Simulation summary

According to r2SCAN+rVV10, an electron trapped by its own lattice distortion in BaSr$_2$As$_2$ [P$\bar{3}$m1] (remark: no self-trapped carrier was found) has a trapping energy of 0.00 eV.
At the MACE-MPA-0 (machine-learned potential) level, MnCu5 [Amm2] (remark: not the ground state) shows a volume of 12.4 Å³ per atom.